Simulation summary

Crystal & Space group & Functional & Result \\
\hline
MgIn2Y3Zn3 & Amm2 & PET-OMAD-S (machine-learned potential) & volume of the unit cell (Z = 2) 387.6 Å³ \\
Ga2In2SbP3 & Cmm2 & r2SCAN & volume of the unit cell 399.5 Å³; number of atoms in the cell 16 \\
SnZnS2 & P4/mmm & PBE & volume of the unit cell 76.38 Å³; number of formula units Z 1 \\
AlScGa2P4 & I2_12_12_1 & PBEsol & volume of the unit cell (Z = 4) 688.1 Å³ \\